Computed values

r2SCAN+rVV10 gives interstitial B in NaPrSe2 (R-3m) (remark: 4f moments left out) a binding energy of one added B atom of -4.02 eV, a volume that one added B atom takes up of 3.9 Å³ and a change of the cell's net moment with one B atom added of 1 μB.